Calculated properties

* Nb$_9$Ru$_2$Ba$_7$O$_{33}$ (P2/m): a learned potential, on a structure that the potential relaxed and DFT didn't volume by a learned potential, on a structure that it relaxed and DFT didn't 13.52 Å³ per atom, formation energy by a learned potential, on a structure that it relaxed and DFT didn't -2.895 eV per atom, energy above rivals by a learned potential, on a structure that it relaxed and DFT didn't 52 meV per atom
* La$_4$As$_3$ (R$\bar{3}$m): a learned potential, on a structure that the potential relaxed and DFT didn't volume by a learned potential, on a structure that it relaxed and DFT didn't 31.73 Å³ per atom, formation energy by a learned potential, on a structure that it relaxed and DFT didn't -1.446 eV per atom, energy above rivals by a learned potential, on a structure that it relaxed and DFT didn't 62 meV per atom
* Os$_2$Mo$_2$N (R$\bar{3}$m): a learned potential, on a structure that the potential relaxed and DFT didn't volume by a learned potential, on a structure that it relaxed and DFT didn't 12.61 Å³ per atom, formation energy by a learned potential, on a structure that it relaxed and DFT didn't -0.191 eV per atom, energy above rivals by a learned potential, on a structure that it relaxed and DFT didn't 23 meV per atom
* NaBa4CuW2O12 (R-3m): a learned potential, on a structure that the potential relaxed and DFT didn't volume by a learned potential, on a structure that it relaxed and DFT didn't 13.40 Å³ per atom, formation energy by a learned potential, on a structure that it relaxed and DFT didn't -2.582 eV per atom, energy above rivals by a learned potential, on a structure that it relaxed and DFT didn't 26 meV per atom